{"compound": "6H-ZnS", "system": "+1% (10-10) biaxial strain", "method": "vdW-DF", "ΔE vs. the undeformed cell [meV per atom]": 1.348, "average of the two in-plane principal stresses (tension taken as positive) [GPa]": 1.090}
{"compound": "Ca₃Pt₂", "space_group": "P-3m1", "method": "r2SCAN", "resistivity × MFP, worst axis [×10⁻¹⁶ Ω m²]": 28.6}